Simulation summary

LiSrYSe₃ (C2/m) was studied in r2SCAN + SOC, where its valence-band spin splitting equals 0.00 meV, its valence-band linear Rashba/Dresselhaus spin-splitting coefficient equals 0.00 eV Å, its spin-splitting energy ΔE (CB) equals 0.00 meV and its conduction band spin splitting parameter α_c equals 0.00 eV Å.
Ba₂CuO₂Br (R-3m) was studied in DFT-r2SCAN, where its calculated E_g^dir equals 2.584 eV.
Within DFT-r2SCAN, Y2RuO5 (C2/m) is found to have a ρ_calc of 5.64 g/cm^3, a decomposition energy ΔE_d (compound minus competing phases) of 29 meV per atom and a cohesive energy E_c of 6.47 eV per atom.
Within DFT-r2SCAN, ReAl₁₂ (Im-3) is found to have a principal component of the electric field gradient at the rhenium site of 0.00 ×10²¹ V/m², a principal component of the electric field gradient at the aluminum site of -1.59 ×10²¹ V/m², an electric field gradient asymmetry η at the aluminum nucleus of 0.83, an Al quadrupolar coupling constant C_Q (absolute value) of 5.62 MHz and a highest-frequency Al NQR line of 1.53 MHz.